MgIn6Br8 (space group R-3); r2SCAN+rVV10; nearest neighbours (Mg–Br) 2.67 Å; nearest neighbours (In–Br) 3.02 Å
RbMnUS3 (space group Cmcm); r2SCAN+rVV10; electrons per atom (filled shells, Rb 4p) 6.0; band centre from the Fermi level (filled shells, Rb 4p) -12.03 eV; electrons per atom (filled shells, Mn 3d) 5.4; band centre from the Fermi level (filled shells, Mn 3d) -3.41 eV; electrons per atom (filled shells, U 6d) 2.4; electrons per atom (filled shells, U 5f) 3.0
CuClI (space group P-1), (100) surface, 8.1 Å film; DFT-PBEsol (remark: doubtful: so small a gap may close between the k-points); calculated band gap 0.08 eV
Ag2CdSnS4 (space group Pm), +4.5% uniaxial strain along [100], other dimensions held; DFT-r2SCAN; lowest optical phonon at the zone centre (negative if imaginary) 30.54 cm⁻¹
rhombohedral La2CoMnO6, (10-14)-oriented surface, outermost layer O, subsurface O and La2CoMnO2, from the bulk band edges; DFT-HSE06; surface ionization energy 6.17 eV
Sr2Y2O5 (space group P4/mmm); MS2; calculated band gap 2.43 eV
TiPt5Sb (space group P4/mmm); DFT-r2SCAN; sunlight absorbed by an opaque piece 38 %; daylight through a 10 nm film 9 %; mean interband ε2 from 800 to 2500 nm 35
MgMn3TiO8 (space group Cm); DFT-HSE06; sizes of the largest moments within atomic spheres (Mn) 3.30 μB